CsYP4O12 [P21/c] / r2SCAN meta-GGA / m_h* (∥ a): 16 mₑ